First-principles data

tetragonal BaCu4O4 (space group P4/nbm) by r2SCAN -> conventional cell volume (Z = 2) 266.2 Å³
triclinic Bi6Se4S2Te3 (space group P-1) by GFN1-xTB (tight binding) -> conventional cell volume 397.1 Å³, number of formula units Z 1, volume per atom 26.47 Å³
tetragonal SrEu4Mg (space group P4/mmm) by HSE06 -> conventional cell volume (Z = 1) 282.4 Å³
monoclinic HfZr2C2 (space group C2/m) by PET-OMAD-S (machine-learned potential) -> conventional cell volume 151.3 Å³, number of atoms in the cell 10
Th4B2C5 (space group C2/m) by r2SCAN -> conventional cell volume 345.4 Å³, number of atoms in the cell 22
NaMg2InSe4 (space group I-42m) by PET-MAD-S 1.6 (machine-learned potential) -> conventional cell volume 452.5 Å³, number of formula units Z 2, volume per atom 28.28 Å³
monoclinic BaCaVO(PO4)2 (space group P2_1/c) by r2SCAN+U -> conventional cell volume (56 atoms) 730.2 Å³
CeTiB4 (space group P6/mmm) by r2SCAN -> conventional cell volume (6 atoms) 61.98 Å³